| compound | symmetry | case | method | result |
|---|---|---|---|---|
| Sc6RuP2 | P-62m | (10-10) surface, 6.2 Å film | LDA | electronic DOS in a window of about ±0.2 eV centered on the Fermi energy 1.264 states/eV per atom |
| tetragonal Sr2Pt4GaAs3 | P-4m2 | - | r²SCAN | resistivity × MFP, worst axis 35.7 ×10⁻¹⁶ Ω m² |
| tetragonal Ru2GaSn | P4/mmm | - | r²SCAN | N(E_F) including spin-orbit coupling 0.36 per eV per atom |
| Mn2NbTe3 | P21/m | - | r2SCAN+rVV10 | average Bader charge of Mn 0.65 e; average Bader charge of Nb 0.97 e; average Bader charge of Te -0.76 e |